crystal; symmetry; case; theory; result
Sc3MnGa3Ge2; P-62m; neutral Ge vacancy, Ge-rich; DFT-r2SCAN; "unrelaxed E_form 1.91 eV; total magnetic moment change ΔM 0.0 Bohr magnetons"
3R-AgScO2; -; neutral vacancy on the Sc sublattice, at the Sc-rich extreme; DFT-r2SCAN; unrelaxed E_form 14.37 eV